Within r2SCAN+rVV10 with HSE06 band edges, F incorporated on the Se sublattice in AgAlSiSe4 (I-4, No. 82) is found to have a ZPL of the conduction-band-to-defect transition (initial charge state 0) of 1.64 eV, a Franck–Condon shift for electron capture at charge 0 of 1.17 eV, an average phonon energy ⟨ħω⟩ for electron trapping at a defect of charge 0 of 25 meV and a classical activation energy for non-radiative electron capture by a centre of charge 0 of 0.05 eV. Within r2SCAN+rVV10 with HSE06 band edges, a Ga vacancy in GaTeCl (Pnnm, No. 58) (remark: further charges may be stable) is found to have a ZPL of the conduction-band-to-defect transition (initial charge state 0) of 1.75 eV, a Franck–Condon shift for electron capture at charge 0 of 0.29 eV, an average phonon energy ⟨ħω⟩ for electron trapping at a defect of charge 0 of 24 meV and a PL peak position for radiative electron capture by the 0 charge state of 1.47 eV. Within r2SCAN with HSE06 band edges, Eu on Sc's site in calcite-type ScBO3 (R-3c) is found to have a zero-phonon line (ZPL) for hole capture at q = -1 of 4.27 eV, a lattice reorganization energy λ (h⁺ capture, initial q = -1) of 0.77 eV, a ⟨ħω⟩ (h⁺ capture, initial q = -1) of 80 meV, a lower-bound Huang-Rhys factor for capture of a hole by the defect with charge -1 of 9.6, a classical barrier height Eb for nonradiative h⁺ capture at q = -1 of 3.98 eV and a luminescence band maximum for radiative capture of a hole by the defect with charge -1 of 3.50 eV. A Se vacancy in Cu2CdSiSeS3 (Cm, No. 8) was studied in r2SCAN with HSE06 band edges, where its zero-phonon line (ZPL) for hole capture at q = -1 equals 1.86 eV, its lattice reorganization energy λ (h⁺ capture, initial q = -1) equals 0.48 eV, its ⟨ħω⟩ (h⁺ capture, initial q = -1) equals 16 meV, its lower-bound Huang-Rhys factor for capture of a hole by the defect with charge -1 equals 29.1, its classical barrier height Eb for nonradiative h⁺ capture at q = -1 equals 1.01 eV and its luminescence band maximum for radiative capture of a hole by the defect with charge -1 equals 1.38 eV.